{"formula": "barium beryllium nitride (BaBe2N2)", "sg": "I4/mcm", "xc": "HSE06", "cell volume V [Å³]": 266.2, "number of formula units Z": 4}
{"formula": "mercury titanium oxide (HgTiO3)", "sg": "C2/c", "xc": "r2SCAN", "cell volume V [Å³]": 546.8, "number of atoms in the cell": 40}
{"formula": "SnGe", "sg": "F-43m", "xc": "PET-OMAD-S (machine-learned potential)", "cell volume V [Å³]": 228.1, "number of formula units Z": 4}
{"formula": "Sc3FeSn intermetallic", "sg": "Pm-3m", "xc": "r2SCAN", "cell volume V (5 atoms) [Å³]": 109.0}
{"formula": "RbNbSe3", "sg": "Cmc21", "xc": "HSE06", "cell volume V [Å³]": 601.7, "number of atoms in the cell": 20}
{"formula": "Sr4NiRuO8", "sg": "Cmmm", "xc": "r²SCAN+U", "cell volume V [Å³]": 376.3, "number of formula units Z": 2, "volume per atom [Å³]": 13.44}
{"formula": "MnCo4AgTe2Se6", "sg": "R3m", "xc": "r2SCAN", "cell volume V (hexagonal axes, 42 atoms) [Å³]": 837.3}
{"formula": "ScAlGa2N4", "sg": "Pm", "xc": "PW91", "cell volume V [Å³]": 97.23, "number of atoms in the cell": 8}
{"formula": "B3 BeS", "xc": "PET-OMAD-S (machine-learned potential)", "cell volume V (8 atoms) [Å³]": 113.4}
{"formula": "P2Te2S", "sg": "R-3m", "xc": "r²SCAN+D3(BJ)", "cell volume V (hexagonal axes) [Å³]": 346.9, "number of atoms in the cell": 15}
{"formula": "zinc nickel titanium oxide (ZnNiTi2O6)", "sg": "R3", "xc": "rigid-ion Morse (force field)", "cell volume V (hexagonal axes, 30 atoms) [Å³]": 311.3, "volume per atom [Å³]": 10.38}
{"formula": "BaCaMg2Zn2", "sg": "Amm2", "xc": "SevenNet-0 (machine-learned potential)", "cell volume V [Å³]": 649.5, "number of formula units Z": 4, "volume per atom [Å³]": 27.06}
{"formula": "BaCaNb2O6", "sg": "Fm-3m", "xc": "PBEsol", "cell volume V [Å³]": 524.9, "number of formula units Z": 4}
{"formula": "MnPtCo2", "sg": "P4/mmm", "xc": "SevenNet-l3i5 (machine-learned potential)", "cell volume V [Å³]": 50.50, "number of formula units Z": 1}
{"formula": "Ga2Al2N3P", "sg": "Cmm2", "xc": "HSE06", "cell volume V (16 atoms) [Å³]": 206.9, "volume per atom [Å³]": 12.93}
{"formula": "potassium rhodium antimonide (K3Rh8Sb8)", "sg": "I4/mmm", "xc": "r²SCAN+rVV10", "cell volume V [Å³]": 974.3, "number of atoms in the cell": 38}